* (11$\bar{2}$0) InNiO$_{3}$ surface (R3c, no. 161), 10.4 Å thick film: r²SCAN+rVV10 magnetic moment per atom 0.20 μB/atom